crystal	symmetry	case	functional	remark	result
orthorhombic perovskite strontium hafnate	#62	N_O defect, Wyckoff 8d, x = 0.22, y = 0.54, z = 0.72	HSE06	further charges may be stable	emission width at 300 K (electron capture at charge 0) 0.67 eV
ferroelectric lithium tantalate	-	V_O defect	HSE06	further charges may be stable	emission width at 300 K (hole capture at charge +1) 0.70 eV